Computed values

At the a hydrogen-like model (on r2SCAN's band mass) level, Ga on Si's site in BeSiSb2 (I-42d) (remark: a hydrogen-like estimate) shows an EA − EV for Ga of 0.03 eV and a deepest defect energy level (above the VBM or below the CBM, whichever is closer) of 0.03 eV.